| crystal | space group | theory | remark | magnetic moment [μB/formula unit] |
|---|---|---|---|---|
| CdNSc2 | Cmcm, No. 63 | DFT-r2SCAN | the magnetic order is undecided | 0.14 |
| O13Sr5V3 | P63/m, No. 176 | DFT-HSE06 | - | 0.00 |
| Be3Fe | P4/mmm, No. 123 | r2SCAN+SOC | not the ground state | 0.00 |
| NbNi2Si2 | I4/mmm, No. 139 | DFT-r2SCAN | - | 0.00 |
| spinel CdCr2O4 | Fd-3m, No. 227 | vdW-DF3-opt2 | in its own antiferromagnetic order | 0.00 |
| Be5Co2Ni | I4/mmm, No. 139 | DFT-r2SCAN | - | 0.00 |
| CoMgO2 | P4/mmm, No. 123 | r2SCAN+rVV10 | not the ground state; doubtful: the run may have ended in a false, metastable or unconverged electronic or spin state | 2.80 |
| LaN2NiPr | Pnma, No. 62 | DFT-r2SCAN | 4f moments left out | 0.00 |
| GeS2F12 | Pnnm | optB86b-vdW | - | 0.00 |
| O5VW | Amm2, No. 38 | optB88-vdW | another spin order may be lower | 0.85 |
| Cu2Hf | Imma, No. 74 | DFT-r2SCAN | - | 0.00 |
| As4Be8CdNi12Rb | Pmmm, No. 47 | DFT-r2SCAN | - | 0.00 |
| C10H8CoN6O4S2 | P-1, No. 2 | r2SCAN+rVV10 | - | 0.00 |
| CaHfO6Sc2 | R3, No. 146 | DFT-r2SCAN | - | 0.00 |
| Sb2Sc3Te | P63/mmc, No. 194 | r2SCAN+rVV10 | - | 0.00 |
| BeTe | F-43m, No. 216 | r2SCAN+rVV10 | - | 0.00 |
| CoNiP | F-43m | DFT-r2SCAN | - | 0.00 |
| Al2Fe3O12Si3 | Ia-3d, No. 230 | r2SCAN+U | - | 0.00 |
| Mn4Pd2AlBi | Cm | revPBE | not the ground state | 15.55 |
| double perovskite MnO6ReSr2 | - | DFT-r2SCAN | - | 3.65 |
| Lu3AsSe3 | I4132 | DFT-r2SCAN | - | 0.00 |
| GdGaF6 | R-3 | DFT-r2SCAN | the magnetic order is undecided | 7.00 |
| MgV4O10 | P-1 | r2SCAN+U | the magnetic order is undecided | 2.00 |
| calcite-type BO3V | R-3c, No. 167 | r2SCAN+rVV10 | - | 2.0 |